{"formula": "RhTi₃S₆", "sg": "R-3", "xc": "DFT-r2SCAN", "cell volume (hexagonal axes) [Å³]": 517.8, "number of formula units Z": 3}